## orthorhombic Au2 Y1 (Cmcm, No. 63)
DFT-r2SCAN results
states at the Fermi level per eV per atom of its element (Y 4d): 0.88
states at the Fermi level per eV per atom of its element (Au 5d): 0.061

## orthorhombic Ge4 La2 Pd1 Rh1 (Amm2, No. 38)
DFT-r2SCAN results
states at the Fermi level per eV per atom of its element (La 5d): 0.58
states at the Fermi level per eV per atom of its element (La 4f): 0.096
states at the Fermi level per eV per atom of its element (Rh 4d): 0.47
states at the Fermi level per eV per atom of its element (Pd 4d): 0.30
states at the Fermi level per eV per atom of its element (Ge 4s): 0.070
states at the Fermi level per eV per atom of its element (Ge 4p): 0.35

## hexagonal Ge2 Hf6 Pd1 (P-62m, No. 189)
DFT-r2SCAN results
states at the Fermi level per eV per atom of its element (Hf 5d): 0.84
states at the Fermi level per eV per atom of its element (Pd 4d): 0.15
states at the Fermi level per eV per atom of its element (Ge 4s): 0.008
states at the Fermi level per eV per atom of its element (Ge 4p): 0.26

## orthorhombic Pd4 Si1 (Cmmm, No. 65)
DFT-r2SCAN results
states at the Fermi level per eV per atom of its element (Pd 4d): 0.27
states at the Fermi level per eV per atom of its element (Si 3p): 0.28

## tetragonal B1 Ca1 Fe1 (P4/nmm, No. 129)
r2SCAN+rVV10 results
states at the Fermi level per eV per atom of its element (Ca 3d): 0.39
states at the Fermi level per eV per atom of its element (Fe 3d): 1.02
states at the Fermi level per eV per atom of its element (B 2p): 0.12

## tetragonal Al4 Sc5 Ti1 (P4/mmm, No. 123)
DFT-r2SCAN results
states at the Fermi level per eV per atom of its element (Sc 3d): 0.61
states at the Fermi level per eV per atom of its element (Ti 3d): 0.59
states at the Fermi level per eV per atom of its element (Al 3p): 0.16

## orthorhombic Mg6 Ni2 Rh1 (Immm, No. 71)
DFT-r2SCAN results
states at the Fermi level per eV per atom of its element (Ni 3d): 0.57
states at the Fermi level per eV per atom of its element (Rh 4d): 0.48

## orthorhombic Si1 Ta1 W1 (Pnma, No. 62)
DFT-r2SCAN results
states at the Fermi level per eV per atom of its element (Ta 5d): 0.69
states at the Fermi level per eV per atom of its element (W 5d): 0.72
states at the Fermi level per eV per atom of its element (Si 3p): 0.091